DFT results

Q: What does r2SCAN+U+rVV10 give for cesium sodium vanadium chloride (Cs2NaVCl6) in Fm-3m, no. 225?
A: The bulk modulus K is 27 GPa.

Task: estimate the r2SCAN+rVV10 result for Ag2CuSbTe4 in I-42m, no. 121.
Answer: bulk modulus K 49 GPa

Q: What does r2SCAN+D4 give for CF4 in C2/c?
A: The bulk modulus K is 7 GPa.

Q: What does PET-OMat-S (machine-learned potential) give for AuSbTe in C2/m, no. 12?
A: The bulk modulus K is 22 GPa.